DFT results

Within r²SCAN, rhombohedral Rb<sub>2</sub>Mg<sub>3</sub>H<sub>8</sub> in R-3m is found to have a magnetic moment per formula unit of 0.00 μB.
Within r²SCAN, monoclinic Be<sub>2</sub>Sn<sub>2</sub>As<sub>3</sub>P in C2 is found to have a magnetic moment per formula unit of 0.00 μB.
TiO<sub>2</sub> (anatase) was studied in PBE, where its magnetic moment per formula unit equals 0.00 μB.
Within PBE, monoclinic K<sub>2</sub>Ag<sub>4</sub>Se<sub>3</sub> in C2/m is found to have a magnetic moment per formula unit of 0.00 μB.
Within r²SCAN, CaSi2Sb in C2/m is found to have a magnetic moment per formula unit of 0.00 μB.
Within RPBE, cubic NiFe in Pm-3m is found to have a magnetic moment per formula unit of 3.58 μB.
CePd₂Si₂ in No. 139 was studied in PBEsol (remark: doubtful), where its magnetic moment per formula unit equals 0.29 μB.
TiCoCu2 in Pmmn was studied in r²SCAN, where its magnetic moment per formula unit equals 0.00 μB.